1. Ti5MoSe8 [P1], far pair: GFN1-xTB (tight binding) D(E) averaged from about 0.4 eV below to about 0.4 eV above E$_F$ 2.292 states/eV per atom
2. NbMo$_3$SSe$_7$ [P3m1]: HSE D(E) averaged from about 0.4 eV below to about 0.4 eV above E$_F$ 0.169 states/eV per atom
3. CoNiSi$_2$ [P2$_1$/m], superlattice with 2/2 periodicity: r²SCAN D(E) averaged from about 0.4 eV below to about 0.4 eV above E$_F$ 0.265 states/eV per atom, spin polarisation in the vicinity of the Fermi level -25.79 %, largest local magnetic moment (spin contribution) 0.553 Bohr magnetons
4. TiNi$_2$Pt$_2$ [P2/m], superlattice with 1/1 periodicity: r²SCAN+rVV10 D(E) averaged from about 0.4 eV below to about 0.4 eV above E$_F$ 1.006 states/eV per atom, spin polarisation in the vicinity of the Fermi level -36.13 %, largest local magnetic moment (spin contribution) 0.921 Bohr magnetons
5. VMo$_3$B$_4$ [Pm]: r²SCAN D(E) averaged from about 0.4 eV below to about 0.4 eV above E$_F$ 0.480 states/eV per atom, Hill-averaged shear modulus G$_H$ 183.3 GPa, VRH Young's modulus 460.4 GPa, enthalpy of mixing ΔH$_{mix}$ from the Pnma end members VB and MoB -12.37 meV/atom, ν$_H$ 0.256, v$_L$ (polycrystal) 8.399 km/s
6. CrP [P-6m2]: LDA D(E) averaged from about 0.4 eV below to about 0.4 eV above E$_F$ 0.552 states/eV per atom
7. Cd$_2$HgO$_3$ [C2/m], with the lattice vectors of Mg$_2$HgO$_3$: r²SCAN D(E) averaged from about 0.4 eV below to about 0.4 eV above E$_F$ 0.174 states/eV per atom
8. Ca2Pt3PdSi4 [C222], neutral Pd-on-Ca antisite, 30-atom cell: HSE D(E) averaged from about 0.4 eV below to about 0.4 eV above E$_F$ 0.333 states/eV per atom
9. MnFe$_2$Co$_2$ [P3m1], substitutional chromium impurity at the manganese site (next to 6 Co and 6 Mn), 25% Cr doping: GAM (remark: doubtful) D(E) averaged from about 0.4 eV below to about 0.4 eV above E$_F$ 1.313 states/eV per atom, spin polarisation in the vicinity of the Fermi level -39.09 %, total spin moment per cell 40.7 Bohr magnetons, largest local magnetic moment (spin contribution) 2.795 Bohr magnetons
10. Sr$_5$Pt$_2$Sn [Fmmm], substitutional nickel impurity at the platinum site, 1 out of 8: HSE D(E) averaged from about 0.4 eV below to about 0.4 eV above E$_F$ 0.478 states/eV per atom
11. V$_2$CrMoPt$_8$ [Fmmm]: r²SCAN (remark: not the ground state; doubtful) D(E) averaged from about 0.4 eV below to about 0.4 eV above E$_F$ 0.699 states/eV per atom, spin polarisation in the vicinity of the Fermi level 7.54 %, highest zone-center phonon frequency of the computed cell 237.1 1/cm, largest local magnetic moment (spin contribution) 2.862 Bohr magnetons, enthalpy of mixing ΔH$_{mix}$ from the Pmmm end members VMoPt$_4$ and VCrPt$_4$ -1.664 meV/atom
12. Ti$_2$CrCN$_2$ [Fmm2]: HSE D(E) averaged from about 0.4 eV below to about 0.4 eV above E$_F$ 0.189 states/eV per atom, largest local magnetic moment (spin contribution) 2.419 Bohr magnetons